Computed values

Compound	Symmetry	Case	Method	Result
hexagonal PdLi	P-6m2, No. 187	wavelength: 633, thickness: 10	DFT (r2SCAN)	least plasma energy over polarisations 3.51 eV; reflectance at 633 nm 59 %; plasmonic quality −ε1/ε2 at 633 nm 0.57; lightness L* 81; redness a* -1; yellowness b* 4
MgLa2S4	Fd-3m	at 4.5 GPa	DFT (LDA)	calculated smallest direct gap 1.202 eV